Calculated properties

formula, space group, theory, result
γ′-V2O5, -, DFT-r2SCAN, mean on site force constant (V) 652 N/m; mean on site force constant (O) 254 N/m
NiCaP2O7, "P-1, No. 2", r²SCAN+U, mean on site force constant (Ca) 131 N/m; mean on site force constant (Ni) 167 N/m; mean on site force constant (P) 1021 N/m; mean on site force constant (O) 362 N/m